V8O (P42/mnm) by DFT (r2SCAN) → mean linear thermal expansion at 300 K in the full quasi-harmonic approximation by r2SCAN 7.1 10⁻⁶/K, share of the positive part of the expansion at 300 K that modes with a negative Grüneisen parameter cancel, by r2SCAN 0.00 %